Task: estimate the r2SCAN with hybrid band edges result for amorphous Ta0.7Sc0.3O2.2 on GaN (remark: a learned potential made the glass; this method failed a lab check: barrier for electrons).
Answer: conduction-band offset ΔE_c (Ta0.7Sc0.3O2.2 relative to GaN) 1.565 eV

Task: estimate the r2SCAN with hybrid band edges result for amorphous Tm2O3 on monolayer MoS2 (remark: a learned potential made the glass; this method failed its lab check; 4f levels left out).
Answer: conduction-band offset ΔE_c (Tm2O3 relative to MoS2) 3.193 eV

Task: estimate the r2SCAN with HSE06 band edges result for TiNi on top of InAs(110) (remark: this method failed its lab check).
Answer: electron Schottky barrier -0.43 eV and hole Schottky barrier 0.68 eV

Task: estimate the r2SCAN+rVV10 with HSE06 band edges result for a Hf3Si2(111)/hexagonal GaN(10-10) stack (remark: this method failed a lab check: a barrier's change between two metals on one substrate).
Answer: electron Schottky barrier 0.79 eV and hole Schottky barrier 2.41 eV

Task: estimate the r2SCAN+rVV10 with HSE06 band edges result for a ScSi(111)/LuNiSb(110) stack (remark: this method failed a lab check: a barrier's change between two metals on one substrate).
Answer: electron Schottky barrier 0.225 eV and hole Schottky barrier 0.119 eV

Task: estimate the r2SCAN with HSE06 band edges result for RhSi on top of GaP(100) (remark: this method failed a lab check: a barrier's change between two contacts on one III–V crystal; this method failed a lab check: a barrier's change between two nitrides or other such compounds on Si or Ge).
Answer: electron Schottky barrier 1.32 eV and hole Schottky barrier 0.92 eV

Q: What does r2SCAN+rVV10 with HSE06 band edges give for P-6m2 TaN(10-10) on P3121 Te(10-10) (remark: this method failed a lab check: a barrier's change between two metals on one substrate)?
A: The electron Schottky barrier is 0.517 eV and the hole Schottky barrier is -0.105 eV.

Task: estimate the r2SCAN with HSE06 band edges result for Pd2B on F-terminated diamond(110) (remark: this method failed its lab check).
Answer: electron Schottky barrier 0.61 eV and hole Schottky barrier 4.68 eV

Q: What does r2SCAN with HSE06 band edges give for ReSi on Si(111), with segregated Ca (remark: this method failed its lab check)?
A: The electron Schottky barrier is 0.46 eV and the hole Schottky barrier is 0.66 eV.

Task: estimate the r2SCAN+rVV10 with HSE06 band edges result for a Pt(110)/AgAlO2(10-10) stack (remark: this method failed a lab check: a barrier's change between two metals on one substrate).
Answer: electron Schottky barrier 1.27 eV and hole Schottky barrier 1.61 eV

Q: What does r2SCAN with HSE06 band edges give for WIr on Ge(110) (remark: this method failed its lab check)?
A: The electron Schottky barrier is 0.53 eV and the hole Schottky barrier is 0.12 eV.

Task: estimate the r2SCAN+rVV10 with HSE06 band edges result for Ni(111)/orthorhombic perovskite-structured CaSnO3(001).
Answer: electron Schottky barrier 0.61 eV